r2SCAN gives orthorhombic LiYSeCl₂ (#63) a volume of the unit cell of 440.6 Å³ and a number of atoms in the cell of 20.
HSE06 gives tetragonal Ti₃Zn (#139) a volume of the unit cell (Z = 2) of 129.7 Å³.
PBEsol gives tetragonal BeSnGe₂As₄ (#121) a volume of the unit cell (16 atoms) of 367.8 Å³ and a volume per atom of 22.99 Å³.
PBEsol predicts that monoclinic Ta₃VC₂ (#6) has a volume of the unit cell (Z = 1) of 77.59 Å³.
PET-OMat-S (machine-learned potential) gives orthorhombic ordered In₀.₅Ga₀.₅P₀.₅Sb₀.₅ (#25) a volume of the unit cell of 112.6 Å³, a number of atoms in the cell of 4 and a volume per atom of 28.16 Å³.
r2SCAN predicts that trigonal Pd₂AuBe₃ (#164) has a volume of the unit cell (6 atoms) of 70.08 Å³ and a volume per atom of 11.68 Å³.
r2SCAN gives orthorhombic KSrPO₄ (#62) a volume of the unit cell (28 atoms) of 392.8 Å³.
PBEsol gives InGaAl2O6 (R3) a volume of the unit cell (hexagonal axes) of 294.2 Å³ and a number of atoms in the cell of 30.
r2SCAN gives orthorhombic SrCu₆Ga₆ (#71) a volume of the unit cell of 386.1 Å³ and a number of formula units Z of 2.
SevenNet-l3i5 (machine-learned potential) predicts that cubic perovskite SrFeO3 (Pm-3m) has a volume of the unit cell of 59.96 Å³, a number of formula units Z of 1 and a volume per atom of 11.99 Å³.
r2SCAN gives Ga2S3 (R-3c) a volume of the unit cell (hexagonal axes, 30 atoms) of 545.5 Å³.
MACE-MPA-0 (machine-learned potential) gives BaIn2O2 (I41/amd) a volume of the unit cell (20 atoms) of 455.3 Å³ and a volume per atom of 22.76 Å³.
MACE-MPA-0 (machine-learned potential) predicts that monoclinic Cu₃Zr₂TiN₆ (#12) has a volume of the unit cell (24 atoms) of 283.4 Å³ and a volume per atom of 11.81 Å³.
HSEsol predicts that orthorhombic La₂Fe₂CoPtB₄ (#21) has a volume of the unit cell (20 atoms) of 273.1 Å³.
PET-MAD-S 1.6 (machine-learned potential) gives rhombohedral RbBrCl₂ (#166) a volume of the unit cell (hexagonal axes) of 371.0 Å³ and a number of formula units Z of 3.
r2SCAN predicts that hexagonal Ca₃CoGa₃Ge₂ (#189) has a volume of the unit cell (Z = 1) of 179.0 Å³.
r2SCAN+rVV10 gives rhombohedral InSnTe₂ (#166) a volume of the unit cell (hexagonal axes) of 367.6 Å³ and a number of atoms in the cell of 12.
r2SCAN predicts that orthorhombic SrGa₂Br₆ (#62) has a volume of the unit cell of 1172 Å³, a number of atoms in the cell of 36 and a volume per atom of 32.56 Å³.
PBEsol gives orthorhombic Fe₃Cu (#63) a volume of the unit cell (Z = 4) of 179.8 Å³ and a volume per atom of 11.24 Å³.
PBE+D3 predicts that rhombohedral Ga₅PSb₄ (#160) has a volume of the unit cell (hexagonal axes) of 832.2 Å³ and a number of formula units Z of 3.
MACE-MPA-0 (machine-learned potential) gives Ti2CSn MAX phase (P63/mmc) a volume of the unit cell of 120.3 Å³, a number of formula units Z of 2 and a volume per atom of 15.04 Å³.
PET-OMAD-S (machine-learned potential) gives tetragonal Si₂GeC (#115) a volume of the unit cell of 59.88 Å³ and a number of formula units Z of 1.
PBE predicts that hexagonal Nd₂NiAs₂ (#194) has a volume of the unit cell (10 atoms) of 227.8 Å³.
r2SCAN predicts that hexagonal NaBeN (#194) has a volume of the unit cell (Z = 2) of 59.40 Å³ and a volume per atom of 9.900 Å³.